First-principles data

Q: What does HSE06 give for the (100) face of tetragonal Al3B2As5 (space group I-4m2) (7.4 Å film)?
A: The surface electron affinity χ is 4.29 eV.

Q: What does HSE06 give for the (010) face of triclinic C5H10N7NaO2 (space group P-1) (top layer H (out of CH), then CN, H, half a layer of N, C, CH, H, N, H, C, C (out of CH) and H, from the bulk band edges)?
A: The surface electron affinity χ is 0.83 eV.